Tl2VBr4F2 (No. 139) was studied in r²SCAN+rVV10, where its formation energy per atom equals -1.6 eV per atom.
Within DFT-LDA, YOsGe3 (No. 107) is found to have a formation energy per atom of -0.5 eV per atom.